SOGGA gives PtAl3 (R-3m) a unit cell volume (hexagonal axes, 12 atoms) of 185.3 Å³.

PET-OMat-S (machine-learned potential) gives orthorhombic LaScIn2N4 (Cmmm, No. 65) a unit cell volume (16 atoms) of 225.2 Å³.

r²SCAN predicts that tetragonal CaLa2YRh (P4/mmm, No. 123) has a unit cell volume of 179.2 Å³ and a number of formula units Z of 1.

r²SCAN gives ZnSnN2 (Pmc21) a unit cell volume of 107.5 Å³, a number of atoms in the cell of 8 and a volume per atom of 13.44 Å³.

HSE gives Cs2PbF2I4 (I4/mmm) a unit cell volume of 775.5 Å³, a number of formula units Z of 2 and a volume per atom of 43.08 Å³.

GGA-PBE gives tetragonal Ta2PdB2 (P4/mbm, No. 127) a unit cell volume of 121.8 Å³ and a number of atoms in the cell of 10.

r²SCAN gives Cu2CdGeSe4 (C2) a unit cell volume of 371.4 Å³, a number of atoms in the cell of 16 and a volume per atom of 23.21 Å³.

HSE06+D3 gives monoclinic PdZrCl6 (C2/m, No. 12) a unit cell volume of 407.4 Å³ and a number of atoms in the cell of 16.

PBE+D3(BJ) predicts that MoSSe (P-3m1) has a unit cell volume (Z = 2) of 110.9 Å³ and a volume per atom of 18.48 Å³.

r²SCAN predicts that tetragonal EuNb2Si2C (P4/mmm, No. 123) has a unit cell volume (Z = 1) of 105.2 Å³ and a volume per atom of 17.53 Å³.

r²SCAN gives tetragonal RbBa4Zr4N8F (P4/nmm, No. 129) a unit cell volume (36 atoms) of 680.0 Å³.

r2SCAN+rVV10 predicts that Ga19P7Se13 (Cm) has a unit cell volume (Z = 2) of 1785 Å³ and a volume per atom of 22.89 Å³.